{"formula": "Na3CrI6", "sg": "#163", "xc": "r2SCAN+rVV10", "remark": "another spin order may be lower", "magnetic moment per formula unit [μB]": 3.0}
{"formula": "NiRhF6", "sg": "#148", "xc": "DFT-LDA", "total magnetic moment [μB/formula unit]": 2.95}
{"formula": "CaNiVO(PO4)2", "sg": "#62", "xc": "r2SCAN+U", "net magnetic moment [μB per formula unit]": 0.00}
{"formula": "Ba3Si", "sg": "Cmcm", "xc": "r2SCAN+rVV10", "total magnetic moment [μB per formula unit]": 0.00}
{"formula": "ScAg3Zn8", "sg": "#221", "xc": "r2SCAN meta-GGA", "total magnetic moment [μB/formula unit]": 0.00}
{"formula": "BeZnGe2As4", "sg": "#121", "xc": "r2SCAN meta-GGA", "magnetic moment [μB per formula unit]": 0.00}
{"formula": "CrZn4", "sg": "I4/m", "xc": "HSE06 hybrid DFT", "net magnetic moment per f.u. [μ_B]": 4.03}
{"formula": "Pb2O3", "sg": "R3c", "xc": "optB86b-vdW", "magnetic moment per formula unit [μB]": 0.00}
{"formula": "SnGeSe2", "sg": "#26", "xc": "vdW-DF3-opt2", "net magnetic moment [μB per formula unit]": 0.00}
{"formula": "NaCrSe2", "sg": "#164", "xc": "WC", "remark": "another spin order may be lower", "magnetic moment [μB per formula unit]": 3.0}
{"formula": "TaMnRh2", "sg": "P4/mmm", "xc": "HSEsol", "remark": "doubtful: it relaxed to a cell whose proportions differ from the given one's by over 8%; another spin order may be lower", "magnetic moment [μB per formula unit]": 3.96}
{"formula": "Sc4FeCo", "sg": "#123", "xc": "BEEF-vdW", "net moment [μB/formula unit]": 0.75}
{"formula": "BaCo2Ge2", "sg": "#139", "xc": "GGA-PBEsol", "magnetic moment [μB per formula unit]": 0.00}
{"formula": "Sr3Cr2O8", "sg": "#166", "xc": "revPBE", "net magnetic moment [μB per formula unit]": 2.00}
{"formula": "Li2RuSnO6", "sg": "Pnn2", "xc": "vdW-DF", "remark": "doubtful: the smearing may have much effect on the result; another spin order may be lower", "net magnetic moment [μB/formula unit]": 1.82}
{"formula": "GdInO2", "sg": "P4/nmm", "xc": "r2SCAN meta-GGA", "remark": "the magnetic order is undecided", "total spin moment [μB per formula unit]": 0.00}